CsCu$_{2}$Br$_{3}$ (Cmcm) was studied in r²SCAN+rVV10, where its volume of the conventional unit cell equals 695.8 Å³ and its number of atoms in the cell equals 24. Within r²SCAN, Cs$_{2}$H$_{6}$TeO$_{6}$Cl$_{2}$ (P2$_{1}$/c) is found to have a volume of the conventional unit cell of 530.1 Å³, a number of atoms in the cell of 34 and a volume per atom of 15.59 Å³. Within HSE06, LiBaTeF (P4/nmm) is found to have a volume of the conventional unit cell (8 atoms) of 197.8 Å³. CdZn$_{4}$S$_{2}$Se$_{3}$ (Imm2) was studied in Stillinger-Weber (force field), where its volume of the conventional unit cell (20 atoms) equals 452.5 Å³. Na$_{7}$Lu$_{7}$Cd$_{2}$O$_{16}$ (P222) was studied in HSE06, where its volume of the conventional unit cell (Z = 1) equals 413.1 Å³ and its volume per atom equals 12.91 Å³. CdIn$_{4}$As$_{4}$S (R3m) was studied in r²SCAN, where its volume of the conventional unit cell (hexagonal axes, 30 atoms) equals 838.6 Å³ and its volume per atom equals 27.95 Å³. ScRuNiSi$_{2}$ (I-4m2) was studied in PBEsol, where its volume of the conventional unit cell (Z = 2) equals 144.2 Å³. Within GAM, AgAuSn$_{4}$ (P4/mmm) is found to have a volume of the conventional unit cell (6 atoms) of 167.5 Å³.